DFT results

compound & symmetry & system & theory & remark & result \\
\hline
6H-zinc(II) sulfide & - & Zn interstitial (Zn$_\text{i}$) & hybrid DFT (HSE06) & further charges may be stable & transition level above valence band (+2/+1) 2.33 eV; transition level below conduction band (+2/+1) 1.06 eV; transition level above valence band (+1/0) 2.47 eV; transition level below conduction band (+1/0) 0.92 eV \\
monoclinic CeK$_2$Se$_3$ & C2/m & - & hybrid DFT (HSE06) & - & calculated band gap 2.06 eV \\
LaYCu2O2Se2 & P4mm & - & r2SCAN + SOC & - & undoped Seebeck coefficient (a, 900 K) -479 μV/K; undoped Seebeck coefficient (c, 900 K) -829 μV/K \\
triclinic C$_4$H$_{17}$MnN$_3$O$_{10}$S & P$\bar{1}$ & - & r2SCAN+U+rVV10 shifted to the HSE06 gap & - & onset of direct absorption at 1 per μm 3.96 eV; calculated onset above band gap 0.56 eV; onset of direct absorption at 10 per μm 4.02 eV; direct absorption at 589 nm 0.00 per μm; efficiency of an ideal solar cell 0.5 μm thick by direct absorption 0.2 % \\
LaB3O6 & C2/c & B vacancy, site 4e at 0 0.78 0.25, in the growth that favours it most & r2SCAN with HSE06 band edges & further charges may be stable & formation energy with Fermi level in mid gap 0.35 eV \\
RbAmO2(CO3) & P63/mmc & - & DFT (r2SCAN) & - & mean electron effective mass 19.00 m_e \\
Magnéli phase tetravanadium heptoxide & - & - & r2SCAN+U & - & rms displacement along one axis at 298 K (V) 0.060 Å; rms displacement along one axis at 298 K (O) 0.071 Å \\
orthorhombic PdBaSb$_3$ & Cmcm & 121Sb Mössbauer parameters & r2SCAN+rVV10 & - & mean isomer shift against InSb -1.41 mm/s \\
rhombohedral PtPd$_3$Ni$_3$ & R$\bar{3}$ & - & DFT (r2SCAN) & - & mean Bader basin volume (Ni) 10.7 Å³; mean Bader basin volume (Pd) 14.7 Å³; mean Bader basin volume (Pt) 17.0 Å³ \\
rhombohedral Cd$_4$Te$_3$Se & R3m & - & HSE06 + SOC & - & undoped carriers of each sign (600 K) 1.4e+15 per cm³; undoped carriers of each sign (900 K) 5.3e+16 per cm³ \\
tetragonal BeMgS$_2$ & I$\bar{4}$2d & missing Be atom (v$_\text{Be}$), under the most favorable growth conditions for the defect & r2SCAN with HSE06 band edges & further charges may be stable & formation energy with Fermi level in mid gap 1.67 eV \\
orthorhombic Al$_3$IrV$_{12}$ & Pmmm & - & DFT (r2SCAN) & - & electrons per atom (filled shells, V 3d) 4.0; band centre from the Fermi level (filled shells, V 3d) -1.49 eV; electrons per atom (filled shells, Ir 5d) 7.8; band centre from the Fermi level (filled shells, Ir 5d) -4.02 eV; electrons per atom (filled shells, Al 3p) 2.6; band centre from the Fermi level (filled shells, Al 3p) -2.65 eV \\